Simulation summary

NbW2IrO8 (space group Cmmm) / PET-OMAD-S (machine-learned potential) / unit cell volume (Z = 2): 267.7 Å³ / volume per atom: 11.16 Å³
PbSi7 (space group Pm) / r2SCAN meta-GGA / unit cell volume (Z = 1): 176.9 Å³
Bi2 Co1 Ir1 O6 (space group P4mm) / MACE-MPA-0 (machine-learned potential) (remark: doubtful: it relaxed to a cell whose proportions differ from the given one's by over 8%) / unit cell volume: 140.6 Å³ / number of formula units Z: 1
Bi4 Co1 Mn7 Sb4 (space group P-1) / r2SCAN meta-GGA / unit cell volume (Z = 1): 359.4 Å³
Eu6ClF13 (space group P21/c) / r2SCAN meta-GGA / unit cell volume: 1195 Å³ / number of formula units Z: 4
HfAg8 (space group I4/mmm) / DFT (PBEsol) / unit cell volume (Z = 2): 307.6 Å³
Ba3 C4 Fe1 (space group P-1) / PET-OMat-S (machine-learned potential) / unit cell volume: 174.2 Å³ / number of atoms in the cell: 8
Bi1 Pd3 Sb1 (space group C2/m) / r2SCAN meta-GGA / unit cell volume: 391.6 Å³ / number of formula units Z: 4